The 151Eu Mössbauer spectrum of LiEu2(CN2)Br3 (space group Fd-3m) was studied in r2SCAN, where its Eu isomer shift δ (vs. EuF₃) equals -13.6 mm/s, its eQV_zz(Eu) equals -15.32 mm/s, its EFG tensor eigenvalue V_zz for Eu equals -12.2 ×10²¹ V/m² and its Eu-site field-gradient asymmetry parameter equals 0.00.

151Eu Mössbauer spectroscopy of europium hydride chloride (space group P4/nmm, No. 129) was studied in r2SCAN, where its Eu isomer shift δ (vs. EuF₃) equals -12.8 mm/s, its eQV_zz(Eu) equals 2.12 mm/s, its EFG tensor eigenvalue V_zz for Eu equals 1.69 ×10²¹ V/m² and its Eu-site field-gradient asymmetry parameter equals 0.00.

151Eu Mössbauer spectroscopy of EuB₁₂H₁₂ (space group P31c, No. 159) was studied in r2SCAN, where its Eu isomer shift δ (vs. EuF₃) equals -15.2 mm/s, its eQV_zz(Eu) equals -6.08 mm/s, its EFG tensor eigenvalue V_zz for Eu equals -4.84 ×10²¹ V/m² and its Eu-site field-gradient asymmetry parameter equals 0.00.

Within r2SCAN, 151Eu Mössbauer spectroscopy of EuFeP₂O₇ (space group P1̄, No. 2) is found to have a Eu isomer shift δ (vs. EuF₃) of -13.0 mm/s, an eQV_zz(Eu) of 12.44 mm/s, an EFG tensor eigenvalue V_zz for Eu of 9.90 ×10²¹ V/m² and a Eu-site field-gradient asymmetry parameter of 0.60.